Simulation summary

Within PBEsol, harmonic, KAu5 (P6/mmm) (element: Au) is found to have a one-dimensional root mean square displacement of gold atoms at 298 K (PBEsol) of 0.093 angstrom.